Simulation summary

r2SCAN and r2SCAN+rVV10 gives MgInAlTe4 (space group I-4) a static relative permittivity of 9.5.
r2SCAN gives full-Heusler Fe2VAl a static relative permittivity of 72.1.
r2SCAN gives Sc2GeO5 (space group No. 38) a static relative permittivity of 21.1.